C8H5ClN2O (space group No. 14) was studied in HSE06, where its theoretical minimum direct energy gap equals 3.21 eV and its theoretical E_gap with SO coupling equals 3.21 eV.

KNa2AcBr6 (space group No. 146) was studied in HSE06, where its theoretical minimum direct energy gap equals 5.71 eV, its theoretical E_gap with SO coupling equals 5.54 eV and its theoretical direct band gap with SOC equals 5.54 eV.

Within HSE06, Ag2HgGeTe2Se2 (space group No. 5) is found to have a theoretical minimum direct energy gap of 0.41 eV, a theoretical E_gap with SO coupling of 0.25 eV, a theoretical density of 6.37 g cm⁻³ and an energy relative to competing phases of 20 meV per atom.

Within HSE06, LiCa5V3O9 (space group P1) is found to have a theoretical minimum direct energy gap of 2.13 eV, a theoretical density of 3.97 g cm⁻³ and an energy relative to competing phases of 66 meV per atom.

BiIrBr6 (space group No. 5) was studied in HSE06, where its theoretical minimum direct energy gap equals 2.75 eV, its theoretical E_gap with SO coupling equals 2.13 eV and its theoretical direct band gap with SOC equals 2.20 eV.

Cu2InBTe4 (space group No. 82) was studied in HSE06, where its theoretical minimum direct energy gap equals 1.67 eV and its theoretical E_gap with SO coupling equals 1.32 eV.

Ho2HgO4 (space group No. 12) was studied in HSE06 (remark: 4f levels left out), where its theoretical minimum direct energy gap equals 3.76 eV, its theoretical E_gap with SO coupling equals 3.66 eV and its theoretical direct band gap with SOC equals 3.77 eV.

Within HSE06, DyCl3 (space group No. 12) (remark: 4f levels left out) is found to have a theoretical minimum direct energy gap of 6.09 eV.

Within HSE06, C24H20Cl2N4 (space group No. 2) is found to have a theoretical minimum direct energy gap of 3.38 eV and a theoretical E_gap with SO coupling of 3.21 eV.

TlCdAlF6 (space group Imma) was studied in HSE06, where its theoretical minimum direct energy gap equals 6.06 eV, its theoretical E_gap with SO coupling equals 5.91 eV and its theoretical direct band gap with SOC equals 5.95 eV.

Within HSE06, NaC3O3N3H3Cl (space group No. 194) is found to have a theoretical minimum direct energy gap of 5.75 eV and a theoretical E_gap with SO coupling of 5.72 eV.

Rb2AgGdCl6 (space group No. 225) was studied in HSE06, where its theoretical minimum direct energy gap equals 5.29 eV.